Calculated properties

Li3SbS3 (space group #148) by DFT-r2SCAN -> harmonic mean of the directional hole effective masses 0.826 m_e
ordered Ba0.5Sr0.5Ge2O3 (space group #38) by DFT-r2SCAN -> harmonic mean of the directional hole effective masses 0.490 m_e